Simulation summary

We ran r2SCAN on SrNiPdZn (R3m) and found that its E_hull is 72 meV/atom, its cohesive energy (E_coh) is 3.37 eV atom⁻¹, its density of states at the Fermi level is 0.38 per eV per atom, its γ_bare is 3.60 mJ/(mol K²) and its ρ_calc is 6.38 g/cm3. When Sc2CrIrO8 (Cmmm) is calculated with r2SCAN, the E_hull is 123 meV/atom, the cohesive energy (E_coh) is 5.76 eV atom⁻¹, the density of states at the Fermi level is 0.06 per eV per atom, the γ_bare is 1.8 mJ/(mol K²), the ρ_calc is 5.78 g/cm3 and the ΔEf with SOC is -2.323 eV atom⁻¹. When Y5TeSe4 (C2/m) is calculated with r2SCAN+rVV10, the E_hull is 33 meV/atom, the cohesive energy (E_coh) is 5.43 eV atom⁻¹, the density of states at the Fermi level is 0.48 per eV per atom, the γ_bare is 11.4 mJ/(mol K²), the ρ_calc is 5.98 g/cm3 and the ΔEf with SOC is -1.929 eV atom⁻¹. When AuSn (Fm-3m) is calculated with r2SCAN, the E_hull is 43 meV/atom, the cohesive energy (E_coh) is 3.43 eV atom⁻¹, the density of states at the Fermi level is 0.43 per eV per atom, the γ_bare is 2.00 mJ/(mol K²), the ρ_calc is 11.37 g/cm3 and the ΔEf with SOC is -0.083 eV atom⁻¹. Experimentally, AuSn (hexagonal, P63/mmc) has a formation enthalpy of -30.5 kJ/mol (298 K). Experimentally, AuSn (δ, NiAs type, P63/mmc) has a density of 11.74 g/cm³. When AlB2-type NbB2 (P6/mmm) is calculated with PBEsol+DMFT, the electronic specific heat coefficient is 2.613 mJ/(mol K²). Measurements on it find a Sommerfeld coefficient of 2.361 mJ/(mol K²). When Zr2VGe6 (C222) is calculated with PBEsol+DMFT, the electronic specific heat coefficient is 8.703 mJ/(mol K²). When CaY2Al (P4/mmm) is calculated with r2SCAN, the E_hull is 89 meV/atom, the cohesive energy (E_coh) is 3.64 eV atom⁻¹, the density of states at the Fermi level is 0.72 per eV per atom, the γ_bare is 6.76 mJ/(mol K²) and the ρ_calc is 3.33 g/cm3. We ran r2SCAN+rVV10 on amorphous Si0.7B0.3O1.85 (remark: a learned potential made the glass) and found that its vibrational entropy at 300 K is 1.67 k_B per atom and its energy of zero-point motion is 112 meV/atom. When alpha-NaAlO2 is calculated with r2SCAN, the phonon entropy Sph(50 K) is 0.8 J/(mol K), the phonon entropy Sph(100 K) is 6.8 J/(mol K), the phonon entropy Sph(200 K) is 30.4 J/(mol K), the phonon entropy Sph(298 K) is 55.2 J/(mol K), the phonon entropy Sph(600 K) is 113.2 J/(mol K) and the phonon entropy Sph(1000 K) is 161.2 J/(mol K). When NaAlO2 (Pna21) is measured, the standard entropy is 70.7 J/(mol K) (298 K). When Mg2IrSi2 (C2/m) is calculated with r2SCAN, the E_hull is 22 meV/atom, the cohesive energy (E_coh) is 4.47 eV atom⁻¹, the density of states at the Fermi level is 0.26 per eV per atom, the γ_bare is 3.05 mJ/(mol K²), the ρ_calc is 5.88 g/cm3 and the ΔEf with SOC is -0.483 eV atom⁻¹. We ran PBEsol+DMFT on Mo6IrPt (Pm-3) and found that its electronic specific heat coefficient is 25.696 mJ/(mol K²). When BaAgAuS2 (Cmme) is calculated with r2SCAN, the phonon entropy Sph(50 K) is 48.5 J/(mol K), the phonon entropy Sph(100 K) is 104.5 J/(mol K), the phonon entropy Sph(200 K) is 177.5 J/(mol K), the phonon entropy Sph(298 K) is 224.0 J/(mol K), the phonon entropy Sph(600 K) is 309.0 J/(mol K) and the phonon entropy Sph(1000 K) is 372.5 J/(mol K). We ran PET-OMAD-S (machine-learned potential) on SrCa3Se4 (Pm-3m) and found that its αV/3 (300 K) is 16.09 ppm/°C, its Grüneisen constant γ at 300 K is 1.588, its heat capacity Cp at 300 K is 196.24 J/(mol K) and its entropy at 298.15 K is 296.96 J/(mol K). When Hf2TiNi3PdAs4 (Pm) is calculated with r2SCAN, the E_hull is 19 meV/atom, the cohesive energy (E_coh) is 5.05 eV atom⁻¹, the density of states at the Fermi level is 0.11 per eV per atom, the γ_bare is 3.0 mJ/(mol K²), the ρ_calc is 9.39 g/cm3 and the ΔEf with SOC is -0.781 eV atom⁻¹. We ran r2SCAN on HfZrMnRh (F-43m) and found that its E_hull is 113 meV/atom, its cohesive energy (E_coh) is 5.61 eV atom⁻¹, its density of states at the Fermi level is 0.30 per eV per atom, its γ_bare is 2.84 mJ/(mol K²), its ρ_calc is 10.69 g/cm3 and its ΔEf with SOC is -0.431 eV atom⁻¹. We ran r2SCAN on Cu3TeS2 (C2/m) and found that its E_hull is 70 meV/atom, its cohesive energy (E_coh) is 3.47 eV atom⁻¹, its density of states at the Fermi level is 0.53 per eV per atom, its γ_bare is 7.50 mJ/(mol K²), its ρ_calc is 5.53 g/cm3 and its ΔEf with SOC is -0.155 eV atom⁻¹.